Simulation summary

Compound; Space group; Theory; Result
rhombohedral Ba₂PtSnO₆; R3̄m; r²SCAN; "cell volume (hexagonal axes) 875.4 Å³; number of atoms in the cell 60"
monoclinic Cu₂Sc₂SeSTe₂; C2; r²SCAN; cell volume (16 atoms) 353.3 Å³
cubic perovskite BaSnO₃; -; PBEsol; cell volume (5 atoms) 70.18 Å³
Pd8Se7S; P1; MACE-MPA-0 (machine-learned potential); "cell volume 328.4 Å³; number of atoms in the cell 16"